| formula | space group | method | result |
|---|---|---|---|
| tetragonal AgAuHgSiTe4 | I-4, #82 | PET-OMAD-S (machine-learned potential) | unit cell volume (16 atoms) 489.9 Å³ |
| tetragonal WMo4Al3 | I4/mcm, #140 | r2SCAN | volume of the unit cell 490.2 Å³; number of formula units Z 4 |
| zinc-blende gallium nitride | F-43m, #216 | PET-OMat-S (machine-learned potential) | cell volume 94.05 Å³; number of atoms in the cell 8 |
| SrIn2S4 | I422 | PET-MAD-S 1.6 (machine-learned potential) | unit cell volume (Z = 2) 367.3 Å³ |
| CaIrO3-type magnesium metasilicate | - | rigid-ion Morse (force field) | unit cell volume (Z = 4) 173.9 Å³ |
| tetragonal SrSnHf2O6 | P4/mmm, #123 | MACE-MPA-0 (machine-learned potential) | volume of the conventional unit cell 142.0 Å³; number of atoms in the cell 10 |
| monoclinic CdSbP | C2, #5 | PBEsol | unit cell volume 306.8 Å³; number of formula units Z 4 |
| Sn2CGe | P3m1 | PBEsol | unit-cell volume 173.4 Å³; number of atoms in the cell 8; volume per atom 21.67 Å³ |
| monoclinic Cd3Zn2Se4Te | Cm, #8 | PET-MAD-S 1.6 (machine-learned potential) | unit cell volume 547.6 Å³; number of atoms in the cell 20 |
| tetragonal MgNi2Al | P4/mmm, #123 | TM | cell volume V 50.39 Å³; number of atoms in the cell 4 |
| rhombohedral CoSnF6 | R-3, #148 | HSE06 | unit cell volume (hexagonal axes, 24 atoms) 350.0 Å³ |
| tetragonal lithium tellurate | P4122, #91 | r2SCAN | cell volume V (28 atoms) 302.7 Å³; volume per atom 10.81 Å³ |
| tetragonal Sr6CN2Se | P4/mmm, #123 | SevenNet-0 (machine-learned potential) | cell volume 260.1 Å³; number of atoms in the cell 10 |
| wurtzite gallium phosphide | P63mc, #186 | PBE | unit cell volume (4 atoms) 83.34 Å³ |
| monoclinic LaCo | P21/m, #11 | PET-OMat-S (machine-learned potential) | cell volume V (4 atoms) 90.76 Å³ |
| orthorhombic MnGeTe2 | Pmmm, #47 | PET-OMat-S (machine-learned potential) | volume of the conventional unit cell 103.8 Å³; number of formula units Z 1 |
| Li2AgSn | Fm-3m | LDA | conventional cell volume (Z = 4) 250.1 Å³ |
| Mn3Co4Ga | Cmmm | MACE-MPA-0 (machine-learned potential) | cell volume V (16 atoms) 190.8 Å³ |
| monoclinic MgGa2Te4 | C2, #5 | r2SCAN | cell volume 456.6 Å³; number of atoms in the cell 14 |
| monoclinic Cu4Cd2Si2Te3Se5 | Cm, #8 | PBEsol | unit cell volume 773.8 Å³; number of atoms in the cell 32 |
| hexagonal Ga2TeS | P63mc, #186 | PET-OMat-S+D3(BJ) (machine-learned potential) | unit cell volume (8 atoms) 205.2 Å³; volume per atom 25.65 Å³ |
| tetragonal rubidium tetrachloroplatinate | P4/mmm, #123 | PET-OMAD-S (machine-learned potential) | unit cell volume 221.5 Å³; number of atoms in the cell 7; volume per atom 31.64 Å³ |
| orthorhombic Sr3In7Ga2 | Cmmm, #65 | r2SCAN | unit cell volume 668.9 Å³; number of atoms in the cell 24 |
| Cd5HgS4Te2 | P1 | Stillinger-Weber (force field) | cell volume V (12 atoms) 331.2 Å³ |